Simulation summary

[DFT (PBEsol)] Nb2Si3C5 (I-4m2, tetragonal): formation energy per atom = 0.02 eV/atom
[r2SCAN meta-GGA] LiCa7Ge3H3 (Pnma, orthorhombic): formation energy per atom = -0.68 eV/atom
[r2SCAN meta-GGA] YMgAu2Ga2 (P-3m1): formation energy per atom = -0.68 eV/atom
[r2SCAN meta-GGA] Ti5B6 (Cmmm, orthorhombic): formation energy per atom = -0.95 eV/atom
[r2SCAN meta-GGA] CaIn3 (P63/mmc, hexagonal): formation energy per atom = -0.40 eV/atom
[DFT (PBEsol)] In4PAs3 (I-42m, tetragonal): formation energy per atom = -0.20 eV/atom
[r²SCAN+rVV10] antifluorite Be2C: formation energy per atom = -0.28 eV/atom; vs measured: formation enthalpy = -117.2 kJ/mol (298 K)
[r²SCAN+SOC] CaZrTiPt2 (I-4m2, tetragonal): formation energy per atom = -0.89 eV/atom
[DFT (PBEsol)] Au3Ag2BiIn2 (Fmmm, orthorhombic): formation energy per atom = -0.04 eV/atom
[optB86b-vdW] β-Cs2SO4: formation energy per atom = -2.01 eV/atom; vs measured: formation enthalpy = -1443 kJ/mol (orthorhombic)
[r2SCAN meta-GGA] Y3RhPt8 (R3m, rhombohedral): formation energy per atom = -0.92 eV/atom
[HSE06 hybrid DFT] MoPt3 (Pmmm, orthorhombic): formation energy per atom = -0.30 eV/atom
[PET-OMAD-S (machine-learned potential)] In2SbPS6 (Pmn21, orthorhombic): formation energy per atom = -0.37 eV/atom
[r2SCAN meta-GGA] Ba2Zn2Sn (Cmmm, orthorhombic): formation energy per atom = -0.39 eV/atom
[r2SCAN meta-GGA] Ba2Pd2Ag15 (R-3m, rhombohedral): formation energy per atom = -0.12 eV/atom
[r2SCAN meta-GGA] Pd2In2Sn (Pmmn): formation energy per atom = -0.46 eV/atom